First-principles data

According to PBEsol, orthorhombic Al3NAs2 (No. 44) has a unit-cell volume of 213.2 Å³ and a number of atoms in the cell of 12.